Calculated properties

Within r²SCAN, a (110) slab of weberite-type Ag<sub>2</sub>Te<sub>2</sub>O<sub>7</sub> (a half layer of O termination above O and 2 O) is found to have an averaged surface energy E<sub>surf</sub> of 0.81 J/m2 and a mean tensile surface stress averaged over in-plane directions of 1.9 N/m.
Within r²SCAN, langasite-type Ga<sub>2</sub>Ba<sub>3</sub>Ge<sub>4</sub>O<sub>14</sub> (absolute temperature 600 K) is found to have a cubic force at classical thermal amplitudes (% of harmonic) of 23, a four-phonon percentage of the total scattering rate of heat-carrying phonons of 9 and an off-diagonal contribution to lattice thermal conductivity in percent of 24.